Computed values

- Cd4SbAs3Br4 in Cm: rVV10 bulk elastic modulus 18 GPa
- CaFeOS in Cmc2_1, #36: MACE-MPA-0 (machine-learned potential) (remark: doubtful: it relaxed to a cell whose proportions differ from the given one's by over 8%) bulk elastic modulus 60 GPa